Simulation summary

crystal & space group & method & result \\
\hline
BaInSb & P3m1, trigonal & r2SCAN & cell volume 109.7 Å³; number of atoms in the cell 3 \\
RbNa3Br4 & Pm-3m & PBEsol & unit cell volume 245.3 Å³; number of formula units Z 1 \\
AgSn & P3m1, trigonal & LDA & conventional cell volume (Z = 2) 83.58 Å³ \\
ordered Rb$_{0.8}$K$_{0.2}$H & R$\bar{3}$m, rhombohedral & optB88-vdW & unit cell volume (hexagonal axes, 30 atoms) 719.5 Å³; volume per atom 23.98 Å³ \\
VMoN$_{2}$ & P6$_{3}$/mmc, hexagonal & PBE & unit-cell volume 74.74 Å³; number of formula units Z 2; volume per atom 9.342 Å³ \\
pyrochlore yttrium dititanate & Fd$\bar{3}$m, cubic & vdW-DF2 & conventional cell volume (88 atoms) 1094 Å³ \\
CsRb2At3 & P-3m1 & rSCAN & cell volume V 345.6 Å³; number of formula units Z 1 \\
TaNb$_{2}$Se$_{6}$ & C2/m, monoclinic & PBE+D3(BJ) & volume of the conventional unit cell 375.4 Å³; number of formula units Z 2 \\